Simulation summary

Pt₄NiAlCo₄ in Cmmm, No. 65 by PBEsol (remark: doubtful: the cell and its end members may not have kept one structure) => Pt₄NiAl₅–Pt₄NiCo₅ mixing energy (Cmmm endmembers as reference) -17.06 meV per atom